First-principles data

Calculations on orthorhombic Mg₄PdY (Pmma, no. 51) with DFT-r2SCAN yield a formation energy per atom of -0.34 eV/atom.
Calculations on tetragonal BiO₂SrU (I4mm, no. 107) with DFT-r2SCAN yield a formation energy per atom of -2.57 eV/atom.